Simulation summary

C15H13F (Cc), H vacancy (V_{H}), 4a site at x = 0.3, y = 0.29, z = 0.17, in equilibrium with the competing phases the host would decompose into | r²SCAN+rVV10 with HSE06 band edges | defect formation energy at the valence band maximum (q = 0): 1.04 eV | defect formation energy at the valence band maximum (q = -1): 4.08 eV